Calculated properties

r2SCAN+U predicts that Fe3GaRh2O9 in P63/mcm has a conventional cell volume of 321.0 Å³ and a number of atoms in the cell of 30.

r2SCAN+rVV10 predicts that Bi2AuRb3 in C2/c, no. 15 has a unit cell volume (24 atoms) of 939.1 Å³.

HSE06 hybrid DFT gives Ga4NPAs2 in P-42m, no. 111 a unit-cell volume of 151.2 Å³, a number of formula units Z of 1 and a volume per atom of 18.90 Å³.

HSE12s predicts that MoTiSr2O6 in P4/mmm, no. 123 (remark: doubtful: a missing or small moment may come from starting with too little spin, or none) has a conventional cell volume of 119.2 Å³ and a number of atoms in the cell of 10.

r2SCAN+U gives Ni7Cu2O12 in C2/m, no. 12 a conventional cell volume (Z = 2) of 420.8 Å³ and a volume per atom of 10.02 Å³.

r2SCAN meta-GGA predicts that BiLiSeS in R3m, no. 160 has a volume of the conventional unit cell (hexagonal axes, 12 atoms) of 274.9 Å³.

r2SCAN meta-GGA predicts that ScFe12 in I4/mmm has a unit-cell volume (26 atoms) of 332.0 Å³.

r2SCAN+SOC predicts that Sr4Ca in R-3m, no. 166 has a unit cell volume (hexagonal axes) of 797.7 Å³ and a number of formula units Z of 3.

DFT (PBE) predicts that WOsB in Pnma has a unit cell volume of 144.5 Å³ and a number of formula units Z of 4.

WC predicts that Ru3Ni in P-6m2 has a unit-cell volume (Z = 1) of 51.39 Å³ and a volume per atom of 12.85 Å³.

MACE-MPA-0 (machine-learned potential) gives Ti3ZrO8 in Cm, no. 8 a unit cell volume (24 atoms) of 314.4 Å³.

r2SCAN+rVV10 predicts that h-BN in P6_3/mmc, no. 194 has a conventional cell volume (Z = 2) of 35.39 Å³.